DFT results

Calculations on Cl_i at the ScSi(010)/Si(001) interface (1.69×10¹⁴/cm²) with DFT-r2SCAN (remark: another sort of site lies lower; a lone dopant may differ; an idealized interface; this method failed its lab check) yield a solute partitioning energy from silicon into ScSi of -1.68 eV.